Q: What does DFT-r2SCAN give for orthorhombic BaMg10Zn2 (Fmmm)?
A: The reflectivity at 450 nm is 79 %, the reflectivity at 550 nm is 80 %, the reflectivity at 633 nm is 80 % and the reflectivity at 650 nm is 80 %.